Computed values

| crystal | space group | theory | 555 nm reflectivity contrast between light polarizations [points] |
|---|---|---|---|
| CaY3Te3I2 | R3m | r²SCAN+rVV10 | 28 |
| InZr2Te4 | P2/m | DFT (r2SCAN) | 13 |